Calculated properties

When the (110) surface of CuHg2GaTe4 (Pmn21) is calculated with r2SCAN+rVV10, the surface energy per unit area is 0.27 J/m2.
We ran DFT-r2SCAN on orthorhombic BiMg2Pd8 (Immm) and found that its electronic density of states N(EF) with SO coupling is 0.34 per eV per atom.
We ran DFT-r2SCAN on orthorhombic PtSc6Zn5 (Cmmm) and found that its scandium 3d density of states at the Fermi energy per eV per scandium atom is 0.93, its platinum 5d density of states at the Fermi energy per eV per platinum atom is 0.13 and its zinc 3d density of states at the Fermi energy per eV per zinc atom is 0.017.
When aluminum incorporated on the silicon sublattice (AlSi) in 10H-CSi (P3m1) (1b site (1/3, 2/3, 0.1)) is calculated with r2SCAN with HSE06 band edges (remark: further charges may be stable), the unpaired-spin count for q = 0 is 1 and the unpaired-spin count for q = -1 is 0.00.